{"compound": "SiC0.493 glass (ρ = 2.376 g/cm³)", "method": "r2SCAN with HSE06's shift", "remark": "a learned potential made the glass; this method failed a lab check: refractive index", "refractive index at 633 nm": 3.475}